{"formula": "CNb2SiV", "sg": "Cmcm, #63", "xc": "r2SCAN", "mass density [g/cm^3]": 6.78, "formation energy with respect to competing phases [meV per atom]": 50, "cohesive energy [eV/atom]": 6.62, "DOS(EF) [per eV per atom]": 0.47}
{"formula": "Co5O8 (cobalt oxide)", "sg": "F-43m, #216", "xc": "r2SCAN", "mass density [g/cm^3]": 5.58, "formation energy with respect to competing phases [meV per atom]": 57, "cohesive energy [eV/atom]": 4.78, "DOS(EF) [per eV per atom]": 0.75}
{"formula": "CsCd2TlP2", "sg": "P4/nmm", "xc": "r²SCAN+rVV10", "mass density [g/cm^3]": 6.45, "cohesive energy [eV/atom]": 2.40}
{"formula": "LiBe2CrO4 (lithium beryllium chromium oxide)", "sg": "R3m, #160", "xc": "r²SCAN+U", "mass density [g/cm^3]": 3.75, "formation energy with respect to competing phases [meV per atom]": 52}
{"formula": "zinc-blende AlAs", "sg": "F-43m, #216", "case": "-2.4% uniaxial deformation along [110]", "xc": "PBEsol", "mass density [g/cm^3]": 3.729, "average distance from each atom to its closest neighbor [Å]": 2.445, "minimum first-shell distance around As [Å]": 2.445, "longest As bond length in the first coordination shell [Å]": 2.460, "average transverse strain [%]": 0.610, "observed": "unstrained AlAs (F-43m): density = 3.79 g/cm³ (298 K)"}
{"formula": "Rb2Ti2O5 (rubidium titanium oxide)", "sg": "C2/m, #12", "xc": "r²SCAN+rVV10", "mass density [g/cm^3]": 3.92, "formation energy with respect to competing phases [meV per atom]": -2, "cohesive energy [eV/atom]": 5.81}
{"formula": "CrF2 (chromium fluoride)", "sg": "Pbca, #61", "xc": "r²SCAN+U", "mass density [g/cm^3]": 4.04, "observed": "CrF2 (P21/c): density = 3.79 g/cm³ (298 K)"}
{"formula": "ThNi2Si (thorium nickel silicide)", "sg": "Pmma, #51", "xc": "r2SCAN", "mass density [g/cm^3]": 9.37, "cohesive energy [eV/atom]": 5.62, "DOS(EF) [per eV per atom]": 0.631}
{"formula": "Cs3Mo2F9 (cesium molybdenum fluoride)", "sg": "R3m, #160", "xc": "PBE", "mass density [g/cm^3]": 4.34, "formation energy with respect to competing phases [meV per atom]": 1, "cohesive energy [eV/atom]": 4.41}
{"formula": "LaSi2 (lanthanum silicide)", "sg": "P6/mmm, #191", "xc": "PBE", "mass density [g/cm^3]": 4.98, "formation energy with respect to competing phases [meV per atom]": 26, "cohesive energy [eV/atom]": 5.09, "DOS(EF) [per eV per atom]": 0.78, "observed": "LaSi2 (tetragonal, ThSi2 type, I41/amd): density = 5 g/cm³"}
{"formula": "Ni7Rh4H4", "sg": "C2/m", "xc": "r2SCAN", "mass density [g/cm^3]": 9.77, "formation energy with respect to competing phases [meV per atom]": 52, "cohesive energy [eV/atom]": 4.20, "DOS(EF) [per eV per atom]": 0.78}
{"formula": "BS4", "sg": "I41/amd", "xc": "r²SCAN+rVV10", "mass density [g/cm^3]": 2.15, "cohesive energy [eV/atom]": 3.82, "DOS(EF) [per eV per atom]": 0.469}
{"formula": "CuP2Si", "sg": "I-42d, #122", "xc": "r2SCAN", "mass density [g/cm^3]": 3.60, "formation energy with respect to competing phases [meV per atom]": 68, "cohesive energy [eV/atom]": 4.01, "DOS(EF) [per eV per atom]": 0.60}
{"formula": "ZrSb", "sg": "P213", "xc": "r²SCAN+rVV10", "mass density [g/cm^3]": 7.83, "formation energy with respect to competing phases [meV per atom]": -43, "cohesive energy [eV/atom]": 5.22, "DOS(EF) [per eV per atom]": 0.43}
{"formula": "ZnIrF7 (zinc iridium fluoride)", "sg": "C2/m, #12", "xc": "PBE", "mass density [g/cm^3]": 4.03, "formation energy with respect to competing phases [meV per atom]": 21, "cohesive energy [eV/atom]": 3.57}
{"formula": "ordered Hg0.5Cd0.5Se0.5Te0.5", "sg": "Pmm2, #25", "xc": "PBEsol", "mass density [g/cm^3]": 6.856, "average distance from each atom to its closest neighbor [Å]": 2.702, "unit-cell edge length a [Å]": 4.473, "b-axis lattice constant [Å]": 4.475, "cell parameter along the c axis [Å]": 6.287, "Hg-site bond length averaged over the 4 nearest neighbours [Å]": 2.742}
{"formula": "Y4Bi2NbSbSe14", "sg": "C2/m", "xc": "PBE", "mass density [g/cm^3]": 5.526, "average distance from each atom to its closest neighbor [Å]": 2.745, "unit-cell edge length a [Å]": 16.61, "b-axis lattice constant [Å]": 9.420, "cell parameter along the c axis [Å]": 9.805, "lattice parameter β (conventional cell) [deg]": 124.9}
{"formula": "PdSe2I", "sg": "Pmma", "xc": "r2SCAN", "mass density [g/cm^3]": 6.43, "cohesive energy [eV/atom]": 2.82, "DOS(EF) [per eV per atom]": 0.33}
{"formula": "ZnCN2", "sg": "Fdd2", "xc": "r²SCAN+rVV10", "mass density [g/cm^3]": 3.42, "cohesive energy [eV/atom]": 4.88}
{"formula": "CuGe4NaTe5", "sg": "I-4, #82", "xc": "r2SCAN", "mass density [g/cm^3]": 5.72, "cohesive energy [eV/atom]": 3.02}
{"formula": "ZrP (zirconium phosphide)", "sg": "Fm-3m, #225", "xc": "r2SCAN", "mass density [g/cm^3]": 5.48, "formation energy with respect to competing phases [meV per atom]": 44, "cohesive energy [eV/atom]": 6.05, "DOS(EF) [per eV per atom]": 0.45, "observed": "density = 5.43 g/cm³ (α, X-ray)"}
{"formula": "KFeS2 (potassium iron sulfide)", "sg": "C2, #5", "xc": "r2SCAN", "mass density [g/cm^3]": 2.66, "cohesive energy [eV/atom]": 3.77, "observed": "KFeS2 (C2/c): density = 2.56 g/cm³"}
{"formula": "Sc6PuO12 (scandium plutonium oxide)", "sg": "R-3, #148", "xc": "r2SCAN", "mass density [g/cm^3]": 5.23, "formation energy with respect to competing phases [meV per atom]": 17, "cohesive energy [eV/atom]": 6.83}
{"formula": "Fe(OH)Cl2·H2O", "sg": "P1, #1", "xc": "r²SCAN+rVV10", "mass density [g/cm^3]": 2.68, "formation energy with respect to competing phases [meV per atom]": 18, "cohesive energy [eV/atom]": 3.69}